Simulation summary

[DFT-PBEsol] Ti5Rh (space group P4/mmm): resistivity ρ at 300 K = 66.2 micro-ohm cm
[DFT-r2SCAN] TaTiRu6 (space group P4/mmm): resistivity ρ at 300 K = 23.8 micro-ohm cm
[DFT-PBEsol] V2WTi2 (space group R-3m): resistivity ρ at 300 K = 48.9 micro-ohm cm
[DFT-PBEsol] Sc4SnC2Se (space group P-6m2): resistivity ρ at 300 K = 33.0 micro-ohm cm
[DFT-r2SCAN] La3Ni2B2N3 (space group I4/mmm): resistivity ρ at 300 K = 28.3 micro-ohm cm
[PBEsol+SOC] Hf2Zr2C3 (space group C2/m): resistivity ρ at 300 K = 22.0 micro-ohm cm
[DFT-PBEsol] Ta2HfMoP4 (space group P3m1), using the Ta2NbMoP4 cell parameters (remark: doubtful): resistivity ρ at 300 K = 44.4 micro-ohm cm
[DFT-PBEsol] MgTiGa2 (space group P4/mmm), on the lattice of MgZrGa2: resistivity ρ at 300 K = 15.0 micro-ohm cm
[DFT-PBEsol] Ba2CuAl (space group R3m): resistivity ρ at 300 K = 68.6 micro-ohm cm
[DFT-PBEsol] Mg4Rh3Cu (space group R-3m): resistivity ρ at 300 K = 7.5 micro-ohm cm
[DFT-r2SCAN] Ti2VB3 (space group Cmcm): resistivity ρ at 300 K = 17.6 micro-ohm cm
[DFT-r2SCAN] cherepanovite (rhodium monoarsenide): resistivity ρ at 300 K = 54.0 micro-ohm cm
[DFT-r2SCAN] HfBeSi (space group P6_3/mmc): resistivity ρ at 300 K = 12.9 micro-ohm cm
[DFT-r2SCAN] ThBeB3 (space group P4/mbm): resistivity ρ at 300 K = 19.3 micro-ohm cm
[DFT-PBEsol] Lu3SeS2 (space group P-3m1): resistivity ρ at 300 K = 31.0 micro-ohm cm
[DFT-r2SCAN] CaRh2B2 (space group Fddd): resistivity ρ at 300 K = 39.0 micro-ohm cm
[DFT-r2SCAN] LaRh3B2 (space group P6/mmm): resistivity ρ at 300 K = 32.0 micro-ohm cm
[DFT-PBEsol] fluorite-type nickel disilicide, +3% uniaxial deformation along [110], cell otherwise fixed: resistivity ρ at 300 K = 11.3 micro-ohm cm; vs experimental value: unstrained NiSi2 (Fm-3m): resistivity 50 μΩ cm (approximate)
[DFT-r2SCAN] Mg2Ni9Zn2Ga6 (space group R-3m): resistivity ρ at 300 K = 11.0 micro-ohm cm
[DFT-r2SCAN] TmPt2Sn (space group P6_3/mmc): resistivity ρ at 300 K = 17.0 micro-ohm cm
[DFT-r2SCAN] Ti2CSb (space group R-3m): resistivity ρ at 300 K = 33.1 micro-ohm cm
[DFT-r2SCAN] ScTeS (space group Cmcm): resistivity ρ at 300 K = 36.0 micro-ohm cm
[DFT-r2SCAN] ZrAuCuSn (space group Pmmm): resistivity ρ at 300 K = 28.2 micro-ohm cm
[PBEsol+SOC] La2IrAu3Ge4 (space group P4mm): resistivity ρ at 300 K = 31.0 micro-ohm cm
[DFT-r2SCAN] ordered W1.5Mo0.5AlC (space group P3m1), using the Nb3MoAl2C2 cell parameters: resistivity ρ at 300 K = 50.0 micro-ohm cm
[DFT-r2SCAN] scandium trialuminide (space group P6_3/mmc): resistivity ρ at 300 K = 11.0 micro-ohm cm
[DFT-r2SCAN] CaPt2Zn3 (space group P6/mmm): resistivity ρ at 300 K = 9.8 micro-ohm cm
[DFT-r2SCAN] ScPtZn (space group Cmcm): resistivity ρ at 300 K = 14.5 micro-ohm cm
[DFT-r2SCAN] Sc4O5 (space group I4/m): resistivity ρ at 300 K = 30.1 micro-ohm cm
[PBEsol+SOC] CaAuSn (space group Imm2): resistivity ρ at 300 K = 27.0 micro-ohm cm